| Compound | Space group | Method | Result |
|---|---|---|---|
| alpha-CNb$_{2}$ | Pnma | MACE-MPA-0 (a learned potential that was trained on PBE), at its own relaxed structure and not DFT's | unit cell volume (12 atoms) 168.0 Å³ |
| beta-Ge$_{3}$N$_{4}$ | P6$_{3}$/m | r2SCAN+rVV10 | volume of the conventional unit cell (Z = 2) 171.6 Å³; volume per atom 12.26 Å³ |
| C$_{10}$H$_{6}$Cl$_{2}$AuI$_{4}$N$_{2}$ | P$\bar{1}$ | rVV10 | unit cell volume (25 atoms) 439.0 Å³ |
| AsCu$_{2}$GeY | I4mm | r2SCAN | unit cell volume 169.9 Å³; number of formula units Z 2 |
| ZrRuC | P-62m | PET-MAD-S 1.6 (machine-learned potential) | cell volume 113.7 Å³; number of atoms in the cell 9; volume per atom 12.64 Å³ |
| Ni$_{4}$Pd$_{2}$V | P1 | r2SCAN | unit-cell volume (14 atoms) 169.4 Å³; volume per atom 12.10 Å³ |
| Cd$_{2}$ScZn | F$\bar{4}$3m | r2SCAN | volume of the conventional unit cell (Z = 4) 306.5 Å³ |
| GaN$_{6}$Sc$_{5}$ | C2/m | r2SCAN | volume of the conventional unit cell 265.9 Å³; number of atoms in the cell 24 |
| BeCu$_{2}$GeS$_{4}$ | C2 | HSE06 | cell volume (16 atoms) 276.5 Å³; volume per atom 17.28 Å³ |
| La$_{2}$N$_{2}$S$_{2}$Ti | P$\bar{6}$m2 | PBE | volume of the unit cell (Z = 1) 134.4 Å³ |
| LaS$_{4}$Sc$_{2}$ | Cmcm | r2SCAN | volume of the unit cell 595.3 Å³; number of atoms in the cell 28 |
| IrRu$_{2}$Ti$_{3}$ | I4/mmm | PBEsol | conventional cell volume 341.6 Å³; number of formula units Z 4 |
| Ca$_{2}$Ge$_{2}$Ni | C2/m | r2SCAN | unit-cell volume 413.2 Å³; number of formula units Z 4 |
| Ni$_{4}$SnU | F$\bar{4}$3m | r2SCAN | volume of the conventional unit cell 344.9 Å³; number of atoms in the cell 24 |
| La$_{5}$PbRu$_{2}$ | I4/mcm | PBE | unit cell volume 943.7 Å³; number of atoms in the cell 32 |
| ClFNa$_{2}$ | P4/mmm | optB88-vdW | volume of the unit cell (4 atoms) 72.98 Å³ |